According to r2SCAN+rVV10, Na3Sc2SbTe6 [C2/m] has an average electron effective mass of 1.60 m_e. According to r2SCAN+SOC, GaSiTe [R-3m] (remark: The undoped crystal's own electrons and holes change the coefficient by 10 μV/K or more up to 10¹⁸ per cm³ at 900 K, and the second set's often at heavier doping and lower temperature too. Those values hang on the gap, and on giving electrons and holes the same relaxation time. r2SCAN usually makes a gap too narrow. HSE06 gives these bands a gap of 1.08 eV) has an intrinsic S<sub>aa</sub>(600 K) of -430 uV/K, an intrinsic S<sub>aa</sub>(900 K) of -343 uV/K, an undoped c-axis Seebeck coefficient at 600 K of 324 uV/K and an undoped c-axis Seebeck coefficient at 900 K of 278 uV/K. At the r²SCAN level, BaNbF7 [Pa-3] shows a first-neighbor distance r(Nb–F) of 1.92 Å and a first-neighbor distance r(Ba–F) of 2.73 Å. At the r2SCAN+U+rVV10 level, the potassium vanadium bromide KVBr<sub>3</sub> [P6<sub>3</sub>/mmc] shows a potassium electric field gradient (V<sub>zz</sub>) of 0.58 ×10²¹ V/m², a η<sub>Q</sub>(K) of 0.00, a K quadrupolar coupling constant C<sub>Q</sub> (absolute value) of 0.848 MHz, a highest ν<sub>NQR</sub>(K) of 0.424 MHz, a vanadium electric field gradient (V<sub>zz</sub>) of -0.26 ×10²¹ V/m² and a η<sub>Q</sub>(V) of 0.03. At the Boltzmann equation in r2SCAN+U, with V's mass set to 24.3 level, the vanadium oxide VO [Pmmn] (temperature: 300, mass of: V, mass: 24.3) (remark: without scattering by spins) shows a Tr(κ<sub>ph</sub>)/3 at T = 300 K from the phonon Boltzmann equation at the r2SCAN+U level, with one atomic species assigned a different mass of 109.35 W/mK, a largest eigenvalue of the κ<sub>l</sub> tensor at 300 K (Peierls–Boltzmann equation, r2SCAN+U, mass of one species rescaled) of 131.67 W/mK, a smallest principal value of the lattice thermal conductivity tensor at 300 K from the Boltzmann transport equation with r²SCAN+U and a modified mass for one element of 92.75 W/mK, a ratio of highest to lowest directional lattice thermal conductivity at 300 K from the Boltzmann transport equation with r2SCAN+U and a modified atomic mass for one element of 1.42, an isotopically pure κ<sub>lat</sub> at 300 K (orientational average, phonon BTE, r²SCAN+U, mass substitution on one element) of 109.74 W/mK and an a-axis lattice thermal conductivity at 300 K (BTE, r2SCAN+U, atomic mass of one element modified) of 131.67 W/mK. At the r²SCAN level, KNdPdO3 [C2/m] shows an rms atomic displacement of potassium per Cartesian direction at 0 K of 0.058 Å, an rms atomic displacement of neodymium per Cartesian direction at 0 K of 0.033 Å, an rms atomic displacement of palladium per Cartesian direction at 0 K of 0.033 Å and an rms atomic displacement of oxygen per Cartesian direction at 0 K of 0.059 Å. According to r2SCAN+rVV10, Fm-3m PrN(100) on I-42d CuAlS2(101) has an interfacial work of separation of 0.808 J m-2, a shortest interatomic distance across the interface of 1.88 Å and an interface dipole (ID) of -1.17 eV. At the r²SCAN level, the InGaP<sub>2</sub>(001)/AuAl<sub>2</sub> interface shows an interfacial energy γ of 0.71 J m-2. At the r2SCAN+U level, Ra<sub>3</sub>Fe<sub>3</sub>TaSi<sub>2</sub>O<sub>14</sub> [P321] shows a magnetic polarization J of 0.17 T. According to r2SCAN+U, the chromium molybdenum fluoride CrMoF<sub>6</sub> [R-3] has a net magnetization of 0.00 μB/atom. At the r2SCAN+rVV10 level, hexagonal C(0001) with a cubic Ir<sub>3</sub>Ge<sub>7</sub>(100) overlayer shows an interfacial work of separation of 0.318 J m-2, a shortest interatomic distance across the interface of 2.33 Å and a contact potential difference (CPD) of 0.331 eV. According to r²SCAN, the strontium tantalum oxide SrTa<sub>2</sub>O<sub>6</sub> [P4/mmm] has an rms atomic displacement of strontium per Cartesian direction at 298 K of 0.078 Å, an rms atomic displacement of tantalum per Cartesian direction at 298 K of 0.058 Å and an rms atomic displacement of oxygen per Cartesian direction at 298 K of 0.091 Å.